r2SCAN run on BaCuO2Br (Cmcm) finished: energy above hull (E_hull) = 0.0 meV atom⁻¹, atomization energy per atom = 4.40 eV atom⁻¹, density = 4.74 g/cm3
r2SCAN run on MgTiIr2 (Fm-3m), at 600 K finished: cubic anharmonic force as a percentage of the harmonic force at classical thermal displacements = 14, Γ_4ph as a percentage of Γ_total for heat-carrying phonons = 10, coherence contribution to lattice thermal conductivity in percent = 1
PBEsol+DMFT run on hexagonal CrSe (chromium monoselenide) (P63/mmc) finished: long-time d-shell moment in the paramagnet (maximum over sites) = 3.759 μ_B, maximum instantaneous local moment of a d shell = 3.930 μ_B
r2SCAN run on NbO2F (Cc) finished: energy above hull (E_hull) = 37 meV atom⁻¹, atomization energy per atom = 6.31 eV atom⁻¹, density = 4.03 g/cm3 [measured: NbO2F (Pm-3m): density = 4 g/cm³]